{"formula": "IrLa3O7", "sg": "Cmcm", "xc": "r²SCAN with the gap of HSE06, with independent particles", "extinction coefficient k of the film at 248 nm": 0.26, "Re(ñ) of the film at 248 nm": 2.15}